| Crystal | Space group | System | Theory | Remark | Result | experiment |
|---|---|---|---|---|---|---|
| SnBrI<sub>3</sub> | P2<sub>1</sub> | under 2 GPa pressure | r2SCAN+D3(BJ) | doubtful | lowest optical phonon at the zone centre (negative if imaginary) 16.39 cm⁻¹ | - |
| YAuP<sub>2</sub> | I-4m2 | - | DFT (PBEsol) | - | lowest optical phonon at the zone centre (negative if imaginary) -46.30 cm⁻¹ | - |
| NiRu | P4/mmm | with the lattice vectors of NiPt | DFT (r2SCAN) | - | lowest optical phonon at the zone centre (negative if imaginary) 154.8 cm⁻¹ | - |
| CdPbGeO<sub>4</sub> | Pmc2<sub>1</sub> | +1.6% (100) biaxial strain, out-of-plane dimension fixed | DFT (r2SCAN) | - | lowest optical phonon at the zone centre (negative if imaginary) 62.95 cm⁻¹ | - |
| ordered Cd<sub>0.25</sub>Zn<sub>0.75</sub>Se<sub>0.25</sub>Te<sub>0.75</sub> | Amm2 | - | Stillinger-Weber (force field) | - | lowest optical phonon at the zone centre (negative if imaginary) 65.68 cm⁻¹ | - |
| Cr3Si | Pm-3n | -3.6% biaxial strain in the (001) plane | PET-OMat-S (machine-learned potential) | - | lowest optical phonon at the zone centre (negative if imaginary) 211.7 cm⁻¹ | - |
| 2H-indium(III) arsenide | - | [0001] axis strained uniaxially by +1.6% | vdW-DF2 | - | lowest optical phonon at the zone centre (negative if imaginary) 39.98 cm⁻¹ | - |
| A15 V<sub>3</sub>Au | Pm-3n | (001) biaxial strain, ε = +1.2% | MACE-MPA-0 (machine-learned potential) | - | lowest optical phonon at the zone centre (negative if imaginary) 69.03 cm⁻¹ | - |
| BaPdCdGa | R3m | [0001] axis strained uniaxially by -2% | DFT (PBEsol) | - | lowest optical phonon at the zone centre (negative if imaginary) 67.39 cm⁻¹ | - |
| MoN2 | P63/mmc | at 15 GPa | DFT (PBEsol) | - | lowest optical phonon at the zone centre (negative if imaginary) 161.9 cm⁻¹; mean lattice thermal conductivity at 300 K 157.5 W/(m K); lattice thermal conductivity across the c axis at 300 K 150.3 W/(m K); lattice thermal conductivity along the c axis at 300 K 171.9 W/(m K); mean lattice thermal conductivity at 300 K with a single isotope of each element 233.7 W/(m K) | - |
| InGeTe<sub>2</sub> | R-3m | (0001) biaxial strain, ε = -1.5% | rev-vdW-DF2 | - | lowest optical phonon at the zone centre (negative if imaginary) 58.05 cm⁻¹ | - |
| BaGe<sub>2</sub>Te<sub>3</sub> | P-3m1 | - | hybrid DFT (HSE06) | - | lowest optical phonon at the zone centre (negative if imaginary) -71.91 cm⁻¹ | - |
| RuGe2 | C2/m | -1% uniaxial strain along [100] | PET-MAD-S 1.6 (machine-learned potential) | - | lowest optical phonon at the zone centre (negative if imaginary) 104.5 cm⁻¹ | - |
| chalcopyrite BeSiN2 | I-42d | at 5 GPa | DFT (PBEsol) | - | lowest optical phonon at the zone centre (negative if imaginary) 429.3 cm⁻¹; mean lattice thermal conductivity at 300 K 216.8 W/(m K); lattice thermal conductivity across the c axis at 300 K 206.4 W/(m K); lattice thermal conductivity along the c axis at 300 K 237.5 W/(m K); mean lattice thermal conductivity at 300 K with a single isotope of each element 228.4 W/(m K) | - |
| BaCuZn<sub>2</sub>Ga | Imm2 | - | MACE-MPA-0 (machine-learned potential) | - | lowest optical phonon at the zone centre (negative if imaginary) 38.12 cm⁻¹ | - |
| ordered ZnS<sub>0.5</sub>Se<sub>0.25</sub>Te<sub>0.25</sub> | Pm | [100] axis strained uniaxially by -1.6% | DFT (PBEsol) | - | lowest optical phonon at the zone centre (negative if imaginary) 44.36 cm⁻¹ | - |
| Zr<sub>2</sub>Zn<sub>2</sub>Sn | Cmmm | - | hybrid DFT (HSE06) | - | lowest optical phonon at the zone centre (negative if imaginary) 90.19 cm⁻¹ | - |
| CuGeAsTe | R3m | - | hybrid DFT (HSE06) | - | lowest optical phonon at the zone centre (negative if imaginary) 48.07 cm⁻¹ | - |
| Co<sub>2</sub>RuSi<sub>2</sub> | I4/mmm | +2% (001) biaxial strain, out-of-plane dimension fixed | DFT (r2SCAN) | - | lowest optical phonon at the zone centre (negative if imaginary) -26.40 cm⁻¹ | - |
| Fe<sub>2</sub>PtPd | P4/mmm | +2.4% (001) biaxial strain, out-of-plane dimension fixed | SevenNet-l3i5 (machine-learned potential) | - | lowest optical phonon at the zone centre (negative if imaginary) -68.73 cm⁻¹ | - |
| HfSe<sub>3</sub> (hafnium triselenide) | P2<sub>1</sub>/m | [010] axis strained uniaxially by -1.5% | rVV10 | - | lowest optical phonon at the zone centre (negative if imaginary) 43.81 cm⁻¹ | - |
| ordered Hg<sub>0.25</sub>Cd<sub>0.75</sub>Se<sub>0.75</sub>Te<sub>0.25</sub> | P3m1 | - | PET-OMat-S (machine-learned potential) | - | lowest optical phonon at the zone centre (negative if imaginary) 22.02 cm⁻¹ | - |
| AgAlS<sub>2</sub> (silver aluminum disulfide) | P-4m2 | - | DFT-LDA | - | lowest optical phonon at the zone centre (negative if imaginary) 67.47 cm⁻¹; mean electronic relative permittivity 6.222; long-wavelength refractive index (mean over directions) 2.494; birefringence (extraordinary less ordinary index) 0.126 | AgAlS2 (chalcopyrite, I-42d): refractive index = 2.3 |
| MgCN<sub>2</sub> (magnesium carbodiimide) | Pnma | under 1.5 GPa pressure | DFT (PBEsol) | - | lowest optical phonon at the zone centre (negative if imaginary) 108.9 cm⁻¹; mean lattice thermal conductivity at 300 K 14.79 W/(m K); mean lattice thermal conductivity at 300 K with a single isotope of each element 15.23 W/(m K) | - |
| Ni<sub>5</sub>Al<sub>3</sub> | Cmmm | - | DFT (r2SCAN) | - | lowest optical phonon at the zone centre (negative if imaginary) 125.5 cm⁻¹ | - |
| α-VIr | Cmmm | [010] axis strained uniaxially by +1.2% | PET-OMat-S (machine-learned potential) | - | lowest optical phonon at the zone centre (negative if imaginary) 104.2 cm⁻¹ | - |
| BeZn<sub>4</sub>SeTe<sub>4</sub> | Imm2 | (100) biaxial strain, ε = +0.5% | DFT (r2SCAN) | - | lowest optical phonon at the zone centre (negative if imaginary) 46.16 cm⁻¹; mean electronic relative permittivity 7.398; long-wavelength refractive index (mean over directions) 2.720 | - |
| ordered Cd<sub>0.5</sub>Hg<sub>0.25</sub>Zn<sub>0.25</sub>Te | Cm | - | DFT (r2SCAN) | - | lowest optical phonon at the zone centre (negative if imaginary) 23.02 cm⁻¹ | - |
| ScV<sub>2</sub>N<sub>2</sub> | Immm | - | MACE-MPA-0 (machine-learned potential) | - | lowest optical phonon at the zone centre (negative if imaginary) 156.2 cm⁻¹ | - |
| Mo<sub>3</sub>Pb | Pm-3n | - | WC | - | lowest optical phonon at the zone centre (negative if imaginary) 68.06 cm⁻¹ | - |
| ordered Mg<sub>0.5</sub>Hg<sub>0.5</sub>Te | P-4m2 | (001) biaxial strain, ε = +0.5% | BLYP | - | lowest optical phonon at the zone centre (negative if imaginary) 29.07 cm⁻¹ | - |
| ordered TiS<sub>0.5</sub>SeTe<sub>0.5</sub> | P3m1 | - | HSE06+D3(BJ) | - | lowest optical phonon at the zone centre (negative if imaginary) 39.99 cm⁻¹ | - |